## Ca₂YbSbO₆ (#7)
r²SCAN results
opposite-spin valence band edge below the VBM: 0.22 eV
onset of opposite-spin states above the bottom of the conduction band: 3.32 eV

## Be2Sn2As3P (C2)
HSE06 with spin–orbit coupling results
ni at 600 K: 1.5e+14 cm⁻³
ni at 900 K: 2.1e+16 cm⁻³